With DFT-r2SCAN, we obtain for delta-Ni₅Ga₃ a volume-specific absorption cross-section σ_abs/V of a small sphere in H₂O (400–700 nm) of 22 μm²/μm³ and a volume-specific absorption cross-section σ_abs/V of a small sphere in H₂O (700–1350 nm) of 3.9 μm²/μm³.

Calculations on La2Al7 (space group P-3m1) with DFT-r2SCAN yield a volume-specific absorption cross-section σ_abs/V of a small sphere in H₂O (400–700 nm) of 11 μm²/μm³ and a volume-specific absorption cross-section σ_abs/V of a small sphere in H₂O (700–1350 nm) of 3.6 μm²/μm³.

With DFT-r2SCAN, we obtain for Tm₅Ru₂ (space group No. 15) a volume-specific absorption cross-section σ_abs/V of a small sphere in H₂O (400–700 nm) of 13 μm²/μm³ and a volume-specific absorption cross-section σ_abs/V of a small sphere in H₂O (700–1350 nm) of 5.5 μm²/μm³.

With DFT-r2SCAN, we obtain for Mg₂NiRh (space group No. 225) a volume-specific absorption cross-section σ_abs/V of a small sphere in H₂O (400–700 nm) of 25 μm²/μm³ and a volume-specific absorption cross-section σ_abs/V of a small sphere in H₂O (700–1350 nm) of 5.1 μm²/μm³.

With DFT-r2SCAN, we obtain for PdIn2Ga3 (space group P63/mmc) a volume-specific absorption cross-section σ_abs/V of a small sphere in H₂O (400–700 nm) of 6.4 μm²/μm³ and a volume-specific absorption cross-section σ_abs/V of a small sphere in H₂O (700–1350 nm) of 1.4 μm²/μm³.

With DFT-r2SCAN, we obtain for Ca3Y5 (space group P4/mmm) a volume-specific absorption cross-section σ_abs/V of a small sphere in H₂O (400–700 nm) of 33 μm²/μm³ and a volume-specific absorption cross-section σ_abs/V of a small sphere in H₂O (700–1350 nm) of 6.2 μm²/μm³.

With DFT-r2SCAN, we obtain for Ca₂CuGa₇ (space group No. 99) a volume-specific absorption cross-section σ_abs/V of a small sphere in H₂O (400–700 nm) of 10 μm²/μm³ and a volume-specific absorption cross-section σ_abs/V of a small sphere in H₂O (700–1350 nm) of 4.8 μm²/μm³.

Calculations on Sr₂IrZn (space group No. 38) with DFT-r2SCAN yield a volume-specific absorption cross-section σ_abs/V of a small sphere in H₂O (400–700 nm) of 20 μm²/μm³ and a volume-specific absorption cross-section σ_abs/V of a small sphere in H₂O (700–1350 nm) of 7.1 μm²/μm³.

Calculations on Sc₄Pd₁₅In (space group No. 123) with DFT-r2SCAN yield a volume-specific absorption cross-section σ_abs/V of a small sphere in H₂O (400–700 nm) of 9.8 μm²/μm³ and a volume-specific absorption cross-section σ_abs/V of a small sphere in H₂O (700–1350 nm) of 5.9 μm²/μm³.

With DFT-r2SCAN, we obtain for Ba2Pt4Sn3Bi (space group P-4m2) a volume-specific absorption cross-section σ_abs/V of a small sphere in H₂O (400–700 nm) of 27 μm²/μm³ and a volume-specific absorption cross-section σ_abs/V of a small sphere in H₂O (700–1350 nm) of 4.9 μm²/μm³.

With DFT-r2SCAN, we obtain for WMo₅ (space group No. 12) a volume-specific absorption cross-section σ_abs/V of a small sphere in H₂O (400–700 nm) of 9.0 μm²/μm³ and a volume-specific absorption cross-section σ_abs/V of a small sphere in H₂O (700–1350 nm) of 4.7 μm²/μm³.

Calculations on Pd₄Au₃Ga₂ (space group No. 12) with DFT-r2SCAN yield a volume-specific absorption cross-section σ_abs/V of a small sphere in H₂O (400–700 nm) of 24 μm²/μm³ and a volume-specific absorption cross-section σ_abs/V of a small sphere in H₂O (700–1350 nm) of 4.7 μm²/μm³.

Calculations on Ni7Ga (space group P-6m2) with DFT-r2SCAN yield a volume-specific absorption cross-section σ_abs/V of a small sphere in H₂O (400–700 nm) of 16 μm²/μm³ and a volume-specific absorption cross-section σ_abs/V of a small sphere in H₂O (700–1350 nm) of 3.7 μm²/μm³.

Calculations on La₂Ni₃PtSn₄ (space group No. 115) with DFT-r2SCAN yield a volume-specific absorption cross-section σ_abs/V of a small sphere in H₂O (400–700 nm) of 20 μm²/μm³ and a volume-specific absorption cross-section σ_abs/V of a small sphere in H₂O (700–1350 nm) of 7.7 μm²/μm³.

With DFT-r2SCAN, we obtain for SrPd₆Pt₆ (space group No. 71) a volume-specific absorption cross-section σ_abs/V of a small sphere in H₂O (400–700 nm) of 16 μm²/μm³ and a volume-specific absorption cross-section σ_abs/V of a small sphere in H₂O (700–1350 nm) of 3.2 μm²/μm³.

Calculations on La₂Pd₃ZnGe₄ (space group No. 115) with DFT-r2SCAN yield a volume-specific absorption cross-section σ_abs/V of a small sphere in H₂O (400–700 nm) of 18 μm²/μm³ and a volume-specific absorption cross-section σ_abs/V of a small sphere in H₂O (700–1350 nm) of 7.9 μm²/μm³.

Calculations on Na₂CdSn (space group No. 194) with DFT-r2SCAN yield a volume-specific absorption cross-section σ_abs/V of a small sphere in H₂O (400–700 nm) of 9.8 μm²/μm³ and a volume-specific absorption cross-section σ_abs/V of a small sphere in H₂O (700–1350 nm) of 2.2 μm²/μm³.

Calculations on LaCuAl₄ (space group No. 63) with DFT-r2SCAN yield a volume-specific absorption cross-section σ_abs/V of a small sphere in H₂O (400–700 nm) of 11 μm²/μm³ and a volume-specific absorption cross-section σ_abs/V of a small sphere in H₂O (700–1350 nm) of 3.9 μm²/μm³.

Calculations on ScNi₂B₂ (space group No. 15) with DFT-r2SCAN yield a volume-specific absorption cross-section σ_abs/V of a small sphere in H₂O (400–700 nm) of 17 μm²/μm³ and a volume-specific absorption cross-section σ_abs/V of a small sphere in H₂O (700–1350 nm) of 6.3 μm²/μm³.

Calculations on YMg₅Ir₂ (space group No. 71) with DFT-r2SCAN yield a volume-specific absorption cross-section σ_abs/V of a small sphere in H₂O (400–700 nm) of 20 μm²/μm³ and a volume-specific absorption cross-section σ_abs/V of a small sphere in H₂O (700–1350 nm) of 4.5 μm²/μm³.

Calculations on Sr₂Mg₄AlSn₃ (space group No. 115) with DFT-r2SCAN yield a volume-specific absorption cross-section σ_abs/V of a small sphere in H₂O (400–700 nm) of 10 μm²/μm³ and a volume-specific absorption cross-section σ_abs/V of a small sphere in H₂O (700–1350 nm) of 7.6 μm²/μm³.

With DFT-r2SCAN, we obtain for Mn₃Ni₄Zn (space group No. 166) a volume-specific absorption cross-section σ_abs/V of a small sphere in H₂O (400–700 nm) of 20 μm²/μm³ and a volume-specific absorption cross-section σ_abs/V of a small sphere in H₂O (700–1350 nm) of 7.1 μm²/μm³.

Calculations on Li₆Ag₅Zn (space group No. 12) with DFT-r2SCAN yield a volume-specific absorption cross-section σ_abs/V of a small sphere in H₂O (400–700 nm) of 15 μm²/μm³ and a volume-specific absorption cross-section σ_abs/V of a small sphere in H₂O (700–1350 nm) of 1.8 μm²/μm³.

Calculations on Ni₂AuSe₄ (space group No. 2) with DFT-r2SCAN yield a volume-specific absorption cross-section σ_abs/V of a small sphere in H₂O (400–700 nm) of 24 μm²/μm³ and a volume-specific absorption cross-section σ_abs/V of a small sphere in H₂O (700–1350 nm) of 8.1 μm²/μm³.